According to r2SCAN+rVV10, Tl2Hg3S4 (space group C2/c) has a bulk/shear modulus ratio of 1.96, a longitudinal wave velocity of 2.38 km/s, a S-wave velocity VS of 1.31 km/s, an average sound velocity of 1.46 km/s, a θ_Debye of 148 K and a lower limit of lattice thermal conductivity of 0.32 W/(m·K).

According to r2SCAN, IrSiS (space group P21) has a bulk/shear modulus ratio of 1.59, a longitudinal wave velocity of 6.06 km/s, a S-wave velocity VS of 3.54 km/s, an average sound velocity of 3.93 km/s, a θ_Debye of 466 K and a lower limit of lattice thermal conductivity of 1.2 W/(m·K).

According to r2SCAN+rVV10, La4SbAsTe2 (space group P2/m) (remark: metallic, and in good metals electrons carry most of the heat) has a bulk/shear modulus ratio of 1.83, a longitudinal wave velocity of 4.10 km/s, a S-wave velocity VS of 2.30 km/s, an average sound velocity of 2.56 km/s, a θ_Debye of 238 K and a lower limit of lattice thermal conductivity of 0.47 W/(m·K).

According to r2SCAN, LaTaNbGe2 (space group I-4m2) (remark: metallic, and in good metals electrons carry most of the heat) has a bulk/shear modulus ratio of 2.18, a longitudinal wave velocity of 4.69 km/s, a S-wave velocity VS of 2.50 km/s, an average sound velocity of 2.80 km/s, a θ_Debye of 303 K and a lower limit of lattice thermal conductivity of 0.71 W/(m·K).

At the r2SCAN level, LiY3Si2O8F2 (space group C2/c) shows a bulk/shear modulus ratio of 1.72, a longitudinal wave velocity of 6.90 km/s, a S-wave velocity VS of 3.95 km/s, an average sound velocity of 4.39 km/s, a θ_Debye of 574 K and a lower limit of lattice thermal conductivity of 1.6 W/(m·K).

At the r2SCAN+rVV10 level, C10H13O11Pr (space group P-1) shows a bulk/shear modulus ratio of 2.29, a longitudinal wave velocity of 4.38 km/s, a S-wave velocity VS of 2.30 km/s, an average sound velocity of 2.57 km/s, a θ_Debye of 363 K and a lower limit of lattice thermal conductivity of 1.1 W/(m·K).

According to r2SCAN, VMnIr6 (space group P-6m2) (remark: metallic, and in good metals electrons carry most of the heat) has a bulk/shear modulus ratio of 1.93, a longitudinal wave velocity of 5.31 km/s, a S-wave velocity VS of 2.94 km/s, an average sound velocity of 3.28 km/s, a θ_Debye of 407 K and a lower limit of lattice thermal conductivity of 1.1 W/(m·K).

According to r2SCAN, AgBSe2 (space group C2/c) has a bulk/shear modulus ratio of 2.25, a longitudinal wave velocity of 3.53 km/s, a S-wave velocity VS of 1.86 km/s, an average sound velocity of 2.08 km/s, a θ_Debye of 232 K and a lower limit of lattice thermal conductivity of 0.57 W/(m·K).

At the r2SCAN+rVV10 level, BaGa2Se4 (space group Cccm) shows a bulk/shear modulus ratio of 1.75, a longitudinal wave velocity of 3.40 km/s, a S-wave velocity VS of 1.94 km/s, an average sound velocity of 2.15 km/s, a θ_Debye of 210 K and a lower limit of lattice thermal conductivity of 0.43 W/(m·K).

According to r2SCAN+rVV10, CaAl2Te4 (space group Cccm) has a bulk/shear modulus ratio of 1.87, a longitudinal wave velocity of 3.41 km/s, a S-wave velocity VS of 1.91 km/s, an average sound velocity of 2.12 km/s, a θ_Debye of 200 K and a lower limit of lattice thermal conductivity of 0.40 W/(m·K).

At the r2SCAN level, Cs2Na2ThO4 (space group C2/m) shows a bulk/shear modulus ratio of 2.00, a longitudinal wave velocity of 3.57 km/s, a S-wave velocity VS of 1.96 km/s, an average sound velocity of 2.18 km/s, a θ_Debye of 236 K and a lower limit of lattice thermal conductivity of 0.55 W/(m·K).

According to r2SCAN, Sc4In5 (space group I4/mmm) (remark: metallic, and in good metals electrons carry most of the heat) has a bulk/shear modulus ratio of 2.00, a longitudinal wave velocity of 4.30 km/s, a S-wave velocity VS of 2.35 km/s, an average sound velocity of 2.63 km/s, a θ_Debye of 275 K and a lower limit of lattice thermal conductivity of 0.62 W/(m·K).

At the r2SCAN+U level, Ti8O13 (space group R-3) shows a bulk/shear modulus ratio of 2.44, a longitudinal wave velocity of 8.05 km/s, a S-wave velocity VS of 4.14 km/s, an average sound velocity of 4.64 km/s, a θ_Debye of 603 K and a lower limit of lattice thermal conductivity of 1.7 W/(m·K).

According to r2SCAN+rVV10, ordered La2AsSe0.5S0.5 (space group Imma) (remark: metallic, and in good metals electrons carry most of the heat) has a bulk/shear modulus ratio of 1.75, a longitudinal wave velocity of 4.71 km/s, a S-wave velocity VS of 2.68 km/s, an average sound velocity of 2.98 km/s, a θ_Debye of 292 K and a lower limit of lattice thermal conductivity of 0.61 W/(m·K).

At the r2SCAN level, CaAg2V4O12 (space group P4/nbm) shows a bulk/shear modulus ratio of 2.66, a longitudinal wave velocity of 4.90 km/s, a S-wave velocity VS of 2.45 km/s, an average sound velocity of 2.75 km/s, a θ_Debye of 340 K and a lower limit of lattice thermal conductivity of 0.94 W/(m·K).

At the r2SCAN level, Zr2CuAuGa2 (space group P3m1) (remark: metallic, and in good metals electrons carry most of the heat) shows a bulk/shear modulus ratio of 1.79, a longitudinal wave velocity of 5.05 km/s, a S-wave velocity VS of 2.86 km/s, an average sound velocity of 3.18 km/s, a θ_Debye of 364 K and a lower limit of lattice thermal conductivity of 0.89 W/(m·K).